Simulation summary

formula	space group	method	result
MoRh6Zn	P4/mmm	DFT-r2SCAN	G 127 GPa; modulus of elasticity 326 GPa; Poisson's ratio 0.29; density 11.7 g/cm^3; bulk modulus 256 GPa; universal anisotropic index 0.46
Ti2Ta3Nb2	#12	DFT-r2SCAN	volume 17.8 Å³ per atom